## Mg3GaAs3 (space group Pnma)
HSE results
calculated band gap: 0.88 eV

## Cs6H2Br3Cl (space group C2/m)
r2SCAN+rVV10 results
number of electrons in occupied 3p states per Cl atom: 5.8
barycentre of the filled part of the Cl 3p band referenced to the valence band edge E_v: -2.54 eV

## CaLaIrCu (space group No. 38)
r²SCAN results
ρλ product along the least favorable axis: 19.1 ×10⁻¹⁶ Ω m²

## LiScHf4Zr15O39 (space group P1)
HSE results
calculated band gap: 2.21 eV